Calculated properties

| crystal | space group | case | method | remark | result |
|---|---|---|---|---|---|
| BaO₇Te₂Zn | Ama2 | negative charge carriers (e⁻) | r²SCAN + SOC | - | Seebeck coefficient at 600 K and a carrier concentration of 1e+18 cm⁻³ -664 uV/K; Seebeck coefficient at 600 K and a carrier concentration of 1e+19 cm⁻³ -465 uV/K; Seebeck coefficient at 600 K and a carrier concentration of 1e+20 cm⁻³ -266 uV/K; Seebeck coefficient at 600 K and a carrier concentration of 1e+21 cm⁻³ -69 uV/K |
| N₇Zr₈ | C2/m | (100) surface plane, 3 N termination above 4 Zr | r2SCAN meta-GGA | - | WF 5.19 eV |
| TeZn | - | V_Zn–Hᵢ pair | HSE06 hybrid DFT | shallow levels aren't counted | highest charge state in which the defect is stable 0 e |
| Pd9Al2Sb | P4/mmm | - | r2SCAN meta-GGA | - | product of resistivity and electron mean free path along the least favourable axis 16.3 ×10⁻¹⁶ Ω m² |
| monolayer TiS3 on Mg(0001) | - | - | r²SCAN+rVV10 | the sheet didn't stay whole | unrelaxed interfacial cleavage energy 6.314 J/m2; equilibrium interlayer distance d_eq 1.799 Å; contact work function 3.904 eV; change in E_vac after adding the 2D layer 0.892 eV |
| Ca2SiB2O7 | P-421m | Li on Ca's site | DD-RSH-CAM | further charges may be stable | acceptor level (0/−) above E_v 2.85 eV; acceptor level (0/−) below E_c 6.93 eV |
| huntite-type B₄Fe₃O₁₂Sm | - | (101̄1) surface plane, O termination above O and B, from the bulk band edges | HSE06 hybrid DFT | 4f levels left out | surface electron affinity χ 4.13 eV |
| Al₂C₂TaZr₃ | P3̄m1 | - | r2SCAN meta-GGA | - | DOS within ~0.4 eV of E_F 0.360 states/eV per atom |